Calculated properties

With r²SCAN, we obtain for Ag2InGaSe4 (I-4, No. 82) a unit-cell volume of 423.2 Å³ and a number of atoms in the cell of 16.
Calculations on Pt4AlGa3Ge4 (P-43m, No. 215) with GGA-PBEsol yield a cell volume V (12 atoms) of 210.0 Å³.
Calculations on Sc2Pt8P (P4/mmm, No. 123) with GGA-PBEsol yield a conventional cell volume of 168.8 Å³, a number of formula units Z of 1 and a volume per atom of 15.35 Å³.
With SevenNet-l3i5 (machine-learned potential), we obtain for Mn3FeSi4 (R3, No. 146) a volume of the unit cell (hexagonal axes, Z = 3) of 274.1 Å³ and a volume per atom of 11.42 Å³.
Calculations on ZnHgS2 (P3m1) with SevenNet-l3i5+D3(BJ) (machine-learned potential) yield a unit cell volume of 181.2 Å³, a number of formula units Z of 2 and a volume per atom of 22.66 Å³.
With r²SCAN, we obtain for Cu5Fe3S6Cl2 (I-43m, No. 217) a unit cell volume of 1173 Å³ and a number of formula units Z of 4.
Calculations on AuAgF6 (P-3, No. 147) with GGA-PBEsol yield a unit cell volume of 400.5 Å³ and a number of formula units Z of 3.
With MACE-MPA-0 (machine-learned potential), we obtain for Co2Pt7 (P-31m) a unit cell volume (9 atoms) of 133.7 Å³.
With r²SCAN, we obtain for strontium titanate (P63/mmc, No. 194) a volume of the unit cell (Z = 6) of 370.0 Å³ and a volume per atom of 12.33 Å³.
With PET-MAD-S 1.6 (machine-learned potential), we obtain for MgCdHg2Te4 (Pmm2, No. 25) a volume of the unit cell of 279.7 Å³ and a number of formula units Z of 1.
Calculations on LiCdI3 (C2/m, No. 12) with HSE06+D3 yield a unit cell volume of 759.3 Å³ and a number of formula units Z of 4.
Calculations on Pb2FeOsO6 (R3, No. 146) with HSE yield a unit cell volume (hexagonal axes) of 374.7 Å³ and a number of formula units Z of 3.
With r2SCAN+U, we obtain for K2MnV2O7 (P-421m, No. 113) a unit cell volume (24 atoms) of 409.4 Å³.
With PET-OMat-S (machine-learned potential), we obtain for CuIrS2 (P21/m) a unit cell volume of 149.5 Å³, a number of atoms in the cell of 8 and a volume per atom of 18.69 Å³.
With r²SCAN, we obtain for Ca3AlP3 (Cmce, No. 64) a cell volume V (56 atoms) of 1310 Å³.
With r2SCAN+rVV10, we obtain for Cu2SiSe3 (Cc, No. 9) a volume of the unit cell (24 atoms) of 489.4 Å³.
Calculations on Ce5Si4 (P6/mmm, No. 191) with r²SCAN yield a cell volume of 443.9 Å³ and a number of atoms in the cell of 18.
Calculations on Sr4SiGe3 (Cm) with r²SCAN yield a cell volume V of 455.9 Å³ and a number of formula units Z of 2.
With GGA-PBEsol, we obtain for Ta3Nb5N8 (P3m1, No. 156) a cell volume V (16 atoms) of 170.4 Å³.
With r²SCAN, we obtain for Y2CS (R-3m, No. 166) a unit-cell volume (hexagonal axes, Z = 3) of 228.7 Å³.
With SCAN, we obtain for beta1-trinickel silicide a unit cell volume (4 atoms) of 41.03 Å³.
Calculations on Mg2Pb4S5Se (Pmm2) with Hartree-Fock yield a conventional cell volume of 344.8 Å³ and a number of formula units Z of 1.
With SevenNet-0+D3(BJ) (machine-learned potential), we obtain for Rb2NiO2 (I4/mmm, No. 139) a unit-cell volume (10 atoms) of 224.8 Å³.
Calculations on B2 RuZr (Pm-3m) with r²SCAN yield a cell volume V (Z = 1) of 34.65 Å³.